Computed values

compound; space group; theory; result
PmPt2B2C; P4/mmm; r2SCAN; unit-cell volume (6 atoms) 79.14 Å³
SrZnOSe; R3m; r2SCAN+rVV10; "unit-cell volume (hexagonal axes) 246.6 Å³; number of formula units Z 3"
CsPtUSe3; Cmcm; r2SCAN+rVV10; "unit-cell volume 676.6 Å³; number of atoms in the cell 24"
ZrVTe4; P21/m; r2SCAN+rVV10; "unit-cell volume 339.4 Å³; number of formula units Z 2; volume per atom 28.28 Å³"
HfZrAuZn; P4mm; PBEsol; unit-cell volume (Z = 1) 73.69 Å³
NaYAs2O7; C2; PBEsol; "unit-cell volume 317.0 Å³; number of formula units Z 2"
RuNi2Cd; Fm-3m; PBEsol; "unit-cell volume 212.5 Å³; number of atoms in the cell 16; volume per atom 13.28 Å³"
cobalt monogermanide; P63/mmc; LDA; unit-cell volume (Z = 2) 51.31 Å³
RbPtF6; R-3m; PET-MAD-S 1.6 (machine-learned potential); "unit-cell volume (hexagonal axes) 387.9 Å³; number of formula units Z 3"
CsHI6; P-1; r2SCAN+rVV10; unit-cell volume (Z = 1) 363.9 Å³
HfTe4Cl6; P-1; r2SCAN+rVV10; unit-cell volume (11 atoms) 335.4 Å³
ordered GaSe0.5S0.5; P-6m2; LDA; unit-cell volume (8 atoms) 177.5 Å³
LiMnFeF6; R3; HSE06; "unit-cell volume (hexagonal axes) 329.1 Å³; number of formula units Z 3"
Os3Ge; P63/mmc; r2SCAN; unit-cell volume (8 atoms) 113.6 Å³
Cu2ZnIn2Se5; Cm; HSE06; "unit-cell volume 490.9 Å³; number of formula units Z 2; volume per atom 24.55 Å³"
CaTiIrAl; F-43m; B1WC; unit-cell volume (16 atoms) 261.5 Å³